First-principles data

Ca6GeO8 in Fm-3m; GGA-PBEsol; bulk modulus 113 GPa